Na2SiSO6 [R3] was studied in PBEsol (remark: doubtful), where its directionally averaged hole effective mass (harmonic mean) equals 7.387 m0. Within PBEsol, ZrSnSe2S2 [P-4] (+2.4% biaxial strain in the (110) plane) is found to have a directionally averaged hole effective mass (harmonic mean) of 1.215 m0, a total energy per atom referenced to zero strain of 2.517 meV per atom and a mean in-plane normal stress in the tension-positive convention of 0.693 GPa. C10H24Cu2N4O8 [P-1] (at 2 GPa) was studied in HSE12s (remark: not the ground state), where its directionally averaged hole effective mass (harmonic mean) equals 2.038 m0 and its highest spin moment of any atom equals 0.788 Bohr magnetons. Pb4CdSe3Te2 [R-3m] was studied in LDA, where its directionally averaged hole effective mass (harmonic mean) equals 0.224 m0. Within r²SCAN, Cs4ZnAsP [R3m] is found to have a directionally averaged hole effective mass (harmonic mean) of 1.280 m0, a maximum phonon frequency at Γ (simulation cell) of 393.5 cm^-1 and an energy relative to the composition-weighted average of Cs4ZnAs2 and Cs4ZnP2 in their R-3m forms of 0.625 meV per atom. CsKRb2Mg4As4 [I4mm] was studied in AM05, where its directionally averaged hole effective mass (harmonic mean) equals 0.623 m0. Within PBEsol, SrCa2Se3 [P-3m1] is found to have a directionally averaged hole effective mass (harmonic mean) of 0.383 m0, a modulus of rigidity (Hill average) of 32.49 GPa, a Young's modulus (Voigt–Reuss–Hill average) of 80.05 GPa, a c11 of 90.19 GPa and a c12 of 25.69 GPa. C2HgN2Se2 [C2/m] (at 1 GPa) was studied in TM, where its directionally averaged hole effective mass (harmonic mean) equals 1.006 m0. BaGa2B2O7 [R32] was studied in PBEsol (remark: doubtful), where its directionally averaged hole effective mass (harmonic mean) equals 8.292 m0. C6H14P4O4Te2 [P-1] was studied in r2SCAN+D3(BJ), where its directionally averaged hole effective mass (harmonic mean) equals 2.128 m0. Within r2SCAN+D3(BJ), C4H10N4O2 [P-1] (remark: doubtful: the cell isn't fully relaxed) is found to have a directionally averaged hole effective mass (harmonic mean) of 5.601 m0. TlMgRhI6 [P312] was studied in r2SCAN-L, where its directionally averaged hole effective mass (harmonic mean) equals 2.982 m0. CaMg2Se3 [Immm] was studied in PBEsol, where its directionally averaged hole effective mass (harmonic mean) equals 0.381 m0, its modulus of rigidity (Hill average) equals 37.65 GPa, its Young's modulus (Voigt–Reuss–Hill average) equals 93.21 GPa, its maximum phonon frequency at Γ (simulation cell) equals 245.0 cm^-1, its polycrystalline Poisson's ratio ν (Hill average) equals 0.238 and its aggregate compressional wave velocity V_P equals 5.166 km/s. Within PBEsol, Li2Ga2SeTe3 [C2] is found to have a directionally averaged hole effective mass (harmonic mean) of 0.341 m0, a modulus of rigidity (Hill average) of 13.74 GPa, a Young's modulus (Voigt–Reuss–Hill average) of 35.97 GPa, a polycrystalline Poisson's ratio ν (Hill average) of 0.309 and an aggregate compressional wave velocity V_P of 3.279 km/s. Within mTASK, Ga2AlP2As [Imm2] is found to have a directionally averaged hole effective mass (harmonic mean) of 0.267 m0. Within r²SCAN, Ga4AlBN6 [R3] is found to have a directionally averaged hole effective mass (harmonic mean) of 0.704 m0.